DFT results

SnZnSr2N [P21/m] by r2SCAN+rVV10 => interband ε2 (0.5 eV) 9.2, interband ε2 (0.75 eV) 7.7, interband ε2 (1 eV) 7.2, interband ε2 (1.25 eV) 2.9, interband ε2 (1.5 eV) 4.9, interband ε2 (2 eV) 8.1
Pu2MnCuO8 [Cmmm] by r2SCAN+U => energy above hull 177 meV/atom, density 8.44 g/cm³
Rh2Pt [I4/mmm] by PET-MAD-S 1.6 (machine-learned potential) => elastic constant C44 147.0 GPa, Poisson's ratio (Hill average) 0.282, longitudinal speed of sound in a polycrystal 5.110 km/s, transverse speed of sound in a polycrystal 2.816 km/s, elastic Debye temperature 385.1 K
ScY3O6 [R-3], vacant yttrium site (Va(Y)), in the growth that favours it most by r2SCAN with HSE06 band edges => formation energy with Fermi level at valence band top (charge +1) 5.03 eV, formation energy with Fermi level at valence band top (charge 0) 6.11 eV, formation energy with Fermi level at valence band top (charge -2) 9.06 eV, formation energy with Fermi level at valence band top (charge -3) 11.13 eV